1. MgO (Fm-3m), Ga on Mg's site next to interstitial H: r²SCAN E_bind for Ga_{Mg}^• + H_{i}^• ⇌ (Ga_{Mg}–H_{i})^•• (energy released on pairing) -0.35 eV, E_bind for Ga_{Mg}^• + H_{i}′ ⇌ (Ga_{Mg}–H_{i})^× (energy released on pairing) 1.15 eV, E_bind for Ga_{Mg}′ + H_{i}′ ⇌ (Ga_{Mg}–H_{i})′′ (energy released on pairing) 0.04 eV
2. alpha-quartz SiO2 (P3221), Ga on Si's site next to N on O's site: r²SCAN E_bind for Ga_{Si}^× + N_{O}^• ⇌ (Ga_{Si}–N_{O})^• (energy released on pairing) 1.72 eV, E_bind for Ga_{Si}^× + N_{O}^× ⇌ (Ga_{Si}–N_{O})^× (energy released on pairing) 1.41 eV, E_bind for Ga_{Si}′ + N_{O}^× ⇌ (Ga_{Si}–N_{O})′ (energy released on pairing) 0.12 eV, E_bind for Ga_{Si}′ + N_{O}′ ⇌ (Ga_{Si}–N_{O})′′ (energy released on pairing) -1.53 eV
3. α-Al2O3, (Mg_{Al} + Cl_{O}) complex: HSE (remark: the host may rearrange around Cl_O(-1)) E_bind for n-type limit, EF = Ec (energy released on pairing) 0.14 eV
4. ZnGaInO4 (#10), (N_{O} + Al_{Ga}) complex, ordered alloy structure: PBE0 E_bind for Al_{Ga}^× + N_{O}^× ⇌ (Al_{Ga}–N_{O})^× (energy released on pairing) -0.14 eV, E_bind for Al_{Ga}^× + N_{O}′ ⇌ (Al_{Ga}–N_{O})′ (energy released on pairing) -0.27 eV